Simulation summary

compound	space group	method	VBM offset between the two spin channels [eV]	conduction band edge splitting ΔE_c between spin channels [eV]
K2BiPuSe4	P2/m	r2SCAN+rVV10	1.03	0.37
Cr2CuMnO6	P1	r2SCAN+U	1.13	1.51
TiNb3O2Cl7	C2/c	r2SCAN+U	0.00	0.12
Cs2F12Ni3V	R-3m	r2SCAN+U	0.21	0.76
NaNpPo2	R-3m	r2SCAN+rVV10	1.15	0.58
CeO4P	P21/c	r2SCAN+U	2.43	0.87
Cl6Fe2Hg	P21/c	r2SCAN+U+rVV10	0.45	1.25
NpO6Rb6	R-3	r2SCAN+U	0.11	0.00